Computed values

At the DFT-PBE level, Al2NP in R-3m shows a ΔEf of -0.5 eV atom⁻¹. According to DFT-r2SCAN, the (100) surface of Nd2ZnTiO6 in P21/c has a surface energy σ of 1.4 J m⁻². At the r²SCAN+rVV10 level, Cs2NbSCl5 in I4mm (remark: without LO-TO splitting) shows a maximum zone-center phonon frequency (no LO-TO splitting) of 491 cm⁻¹. At the DFT-r2SCAN level, CdMn7O12 in Im-3 shows a maximum on-site magnetic moment of 3.36 μ_B and a magnitude of the spin polarisation P at the Fermi energy of 100 %.